Simulation summary

With r²SCAN, we obtain for SrGe2 (space group P6/mmm, #191) a total magnetic moment per formula unit of 0.00 μB.